In2Cu3Zr2 in R-3m; HSE06; unit cell volume (hexagonal axes, Z = 3) 391.2 Å³
MnBi2O4 in P42/mbc; r2SCAN+U; volume of the unit cell (Z = 4) 477.7 Å³; volume per atom 17.06 Å³